Simulation summary

the Ti6SiN4 (130) surface (Cmcm, No. 63) was studied in BEEF-vdW, on RPBE's structures, where its adsorption energy of H by BEEF-vdW equals -0.99 eV.